Task: estimate the r²SCAN with HSE06 band edges result for Sb on Sn's site in Na3Sn2ClF6 (R-3c).
Answer: ZPL for capture of a valence-band hole (initial charge state 0) 3.00 eV, E_rel (h⁺ capture at q = 0) 1.45 eV, average phonon energy ⟨ħω⟩ for hole trapping at a defect of charge 0 39 meV, classical energy barrier for hole capture by multiphonon emission at charge 0 0.42 eV, peak emission energy Eem for hole capture at charge 0 (if radiative) 1.55 eV and full width at half maximum of the emission band at 300 K for hole capture at charge 0 0.70 eV

Q: What does r²SCAN with HSE06 band edges give for F on Se's site in CdZn7Se8 (F-43m) (site 16e at 0.87 0.87 0.87)?
A: The ZPL for capture of a valence-band hole (initial charge state -1) is 1.54 eV, the E_rel (h⁺ capture at q = -1) is 0.49 eV, the average phonon energy ⟨ħω⟩ for hole trapping at a defect of charge -1 is 21 meV, the lower limit of the Huang-Rhys parameter for hole capture at q = -1 is 23.7, the classical energy barrier for hole capture by multiphonon emission at charge -1 is 0.56 eV and the peak emission energy Eem for hole capture at charge -1 (if radiative) is 1.05 eV.